First-principles data

Task: estimate the r2SCAN meta-GGA result for Y2FeC2 (Pnma).
Answer: total spin moment per formula unit 0.6 μB

Task: estimate the r2SCAN+rVV10 result for CsLiMn2P2 (P4/nmm, No. 129).
Answer: total spin moment per formula unit 0.00 μB

Q: What does r2SCAN meta-GGA give for ScZr2C3 (C2/m)?
A: The total spin moment per formula unit is 0.00 μB.

Q: What does SCAN+rVV10 give for Fe3Co2Ni (P2/m, No. 10) (remark: another spin order may be lower)?
A: The total spin moment per formula unit is 13.09 μB.

Q: What does r2SCAN meta-GGA give for Mn2MoGa (I4/mmm)?
A: The total spin moment per formula unit is 0.00 μB.

Q: What does r2SCAN meta-GGA give for Au2InSb (Pm, No. 6)?
A: The total spin moment per formula unit is 0.00 μB.